Computed values

With r²SCAN, we obtain for CaSeO₃ [P2₁/c, #14] a D_calc of 3.91 g/cm3, a formation energy ΔE_cp relative to the most competing phases of -84 meV/atom and an E_coh of 4.66 eV per atom.
Calculations on Li substituting for Sn in Cu2SnTe3 [Cm] (1 in 5) with r²SCAN yield an a-axis lattice constant of 7.445 angstrom, a unit cell dimension b of 12.94 angstrom, a c-axis length of 4.282 angstrom, an avg. dopant–NN distance (4 neighbors) of 2.711 angstrom and a volume change per atom of -1.983 %.
Calculations on ordered Ge₀.₅Si₀.₅C [P6̄m2, #187] (under uniaxial strain of -0.5% in the [112̄0] direction) with PBEsol on HSE06 bands with spin–orbit coupling yield a 300 K electron mobility averaged over x, y and z of 168.3 cm²/Vs, a μ_n (∥ stress, 300 K) of 230.5 cm²/Vs, a mean electron mobility transverse to the applied stress at 300 K of 137.3 cm²/Vs, an isotropically averaged hole mobility (T = 300 K) of 65.54 cm²/Vs, a hole mobility parallel to the applied stress at 300 K of 91.75 cm²/Vs and an average hole mobility perpendicular to the stress at 300 K of 52.44 cm²/Vs.
With PBE+D3, we obtain for Na₂In₂SiS₆ [Cc, #9] a theoretical direct band gap of 2.30 eV. Measurements on it find a band gap of 3.27 eV (monoclinic).
With r²SCAN, we obtain for LaCe₂PbSn₆ [Cmmm, #65] a D(E_F) with spin-orbit interaction of 0.53 per eV per atom.
With r²SCAN, we obtain for gadolinium-155 Mössbauer spectra of Gd₃Ag₃Ge₂Si [P6̄2m, #189] a Gd IS (vs. SmPd₃ source) of 0.47 mm/s and an asymmetry parameter η of the Gd EFG tensor of 0.47.
With HSE06 with spin–orbit coupling, we obtain for n-type carriers in NaCuZrS₃ [Cmcm, #63] a Seebeck coefficient S at T = 900 K and doping concentration 1e+18 cm⁻³ of -714 μV K⁻¹, a Seebeck coefficient S at T = 900 K and doping concentration 1e+19 cm⁻³ of -517 μV K⁻¹, a Seebeck coefficient S at T = 900 K and doping concentration 1e+20 cm⁻³ of -321 μV K⁻¹ and a Seebeck coefficient S at T = 900 K and doping concentration 1e+21 cm⁻³ of -129 μV K⁻¹.
Calculations on AlB2-type CrB₂ (shear strain of +0.75% between the [11̄00] and [112̄0] directions) with HSE06 yield a frequency of the lowest Γ-point optical mode (negative values denote imaginary frequencies) of 424.5 cm-1.